Calculated properties

HSE06 hybrid DFT run on Ag2ZnSnS3Se (Cm, monoclinic) finished: volume of the unit cell = 384.2 Å³, number of formula units Z = 2
EAM (force field) run on Fe7Co (Im-3m, cubic) finished: volume of the unit cell = 186.3 Å³, number of atoms in the cell = 16